Calculated properties

Q: What does HSE06 hybrid DFT give for an arsenic monovacancy (V_As) in InAsS3 [Pnma, No. 62] (remark: further charges may be stable)?
A: The transition level (−1/+1) above Ev is 1.31 eV, the transition level (−1/+1) below Ec is 0.35 eV, the transition level (−3/−1) above Ev is 1.38 eV and the transition level (−3/−1) below Ec is 0.28 eV.

Task: estimate the r2SCAN meta-GGA result for BaPt5Si2 (barium platinum silicide) [Immm, No. 71].
Answer: plasma energy ħω_p 3.91 eV, Fermi-surface rms average of vF 5.32 ×10⁵ m/s, product of resistivity and mean free path 18.6 ×10⁻¹⁶ Ω m², smallest principal plasma frequency 2.86 eV, maximum plasma energy ħω_p 4.89 eV and figure of merit ρλ along the optimal transport axis 12.6 ×10⁻¹⁶ Ω m²

Task: estimate the HSE06 hybrid DFT result for a carbon-for-oxygen substitution (C_O) in amorphous O-Al (40 at.% Al, balance O) (site average) (remark: this method missed its lab check; a learned potential made the glass).
Answer: vertical CTL (+2 → +1) vs. VBM 4.46 eV, energy separation from the vertical +2 → +1 level up to the conduction band edge 0.96 eV, vertical CTL (+1 → +2) vs. VBM 0.93 eV, energy separation from the vertical +1 → +2 level up to the conduction band edge 4.53 eV, vertical CTL (-1 → 0) vs. VBM 1.33 eV and energy separation from the vertical -1 → 0 level up to the conduction band edge 4.13 eV

Q: What does r²SCAN with HSE06 band edges give for C on O's site in Ba3Te2O9 [P63/mmc] (site 6h at 0.86 0.71 0.25)?
A: The no-phonon line energy for hole trapping by the defect in charge state +1 is 3.26 eV, the relaxation energy for hole capture in charge state +1 is 1.60 eV, the mean phonon energy Eph for capture of a hole by the +1 charge state is 43 meV, the lower bound on the Huang–Rhys factor S for hole capture in charge state +1 is 37.4, the classical NMP hole-capture barrier (initial charge state +1) is 0.44 eV and the emission maximum assuming radiative hole capture by a center of charge +1 is 1.67 eV.

Q: What does r2SCAN meta-GGA give for LaHf4N6 (lanthanum hafnium nitride) [Cmcm, No. 63]?
A: The wavelength of the reflectance dip is 700 nm and the reflectivity at the dip is 10 %.

Task: estimate the BEEF-vdW result for Zr4IrRhCo2 [Amm2].
Answer: E_f -0.57 eV/atom

Q: What does perturbation theory (r²SCAN) give for Cu4MgNb2Te8 (copper magnesium niobium telluride) [C222, No. 21] (temperature: 600, bands: hse06, carriers: holes, doping: 19)?
A: The ε∞ (AMSET input) is 7.5.

Q: What does r2SCAN meta-GGA give for CaPd12B4 (calcium palladium boride) [Im-3, No. 204]?
A: The electric field gradient Vzz at Ca is 0.00 ×10²¹ V/m², the electric field gradient Vzz at Pd is -2.35 ×10²¹ V/m², the EFG asymmetry parameter η at the Pd site is 0.20, the magnitude of CQ(Pd) is 37.4 MHz, the highest nuclear quadrupole resonance frequency of palladium is 11.1 MHz and the electric field gradient Vzz at B is 0.09 ×10²¹ V/m².